Calculated properties

We ran PBEsol on CdPb3Sn2Te6 [Cmmm] and found that its unit cell volume is 753.4 Å³ and its number of formula units Z is 2.
We ran MACE-MPA-0 (a learned potential that was trained on PBE), at its own relaxed structure and not DFT's on L12 Rh3Ta [Pm-3m] and found that its unit cell volume (4 atoms) is 59.44 Å³ and its volume per atom is 14.86 Å³.
We ran r2SCAN+U+rVV10 on Mo2O6TiV [R3] and found that its unit cell volume (hexagonal axes) is 335.7 Å³ and its number of atoms in the cell is 30.
When MnSn2 [I4/mcm] is calculated with PBEsol, the unit cell volume is 224.5 Å³, the number of atoms in the cell is 12 and the volume per atom is 18.71 Å³.
When RbTe2Y [R-3m] is calculated with r2SCAN, the unit cell volume (hexagonal axes, 12 atoms) is 451.3 Å³ and the volume per atom is 37.61 Å³.
We ran PBE+D3(BJ) on Sb2SeTe2 [R3m] and found that its unit cell volume (hexagonal axes) is 443.3 Å³ and its number of formula units Z is 3.
We ran PET-OMAD-S+D3(BJ) (machine-learned potential) on H2SSe3V2 [R3m] (remark: doubtful: it relaxed to a cell whose proportions differ from the given one's by over 8%) and found that its unit cell volume (hexagonal axes) is 627.7 Å³, its number of formula units Z is 6 and its volume per atom is 13.08 Å³.
When F9Pd2Pt [P321] is calculated with PET-MAD-S 1.6 (machine-learned potential), the unit cell volume (12 atoms) is 197.4 Å³ and the volume per atom is 16.45 Å³.
When Mo2WRu3Ni6 [C2/m] is calculated with HSE06, the unit cell volume (24 atoms) is 295.0 Å³ and the volume per atom is 12.29 Å³.
We ran LDA on RhCu2Al3 [P-3m1] and found that its unit cell volume is 76.00 Å³ and its number of atoms in the cell is 6.
When Cd3Nb2P2Sb2 [Cmm2] is calculated with PBEsol, the unit cell volume is 437.5 Å³, the number of formula units Z is 2 and the volume per atom is 24.30 Å³.
When AgIn6Pt [P-6m2] is calculated with HSE06, the unit cell volume (Z = 1) is 188.5 Å³.